Computed values

1. PtS6Br2 (P-1): r2SCAN+rVV10 heat of formation -0.12 eV per atom
2. CuAuPtTi (I-4m2): PET-MAD-S 1.6 (machine-learned potential) heat of formation -0.52 eV per atom